Computed values

crystal & symmetry & functional & result \\
\hline
ZnCoBa$_2$O$_2$S$_2$ & #156 & MACE-MPA-0 (machine-learned potential) & unit cell volume 175.9 Å³; number of formula units Z 1 \\
double perovskite TaLa$_2$NaO$_6$ & - & HSE06 & unit cell volume (Z = 2) 278.4 Å³; volume per atom 13.92 Å³ \\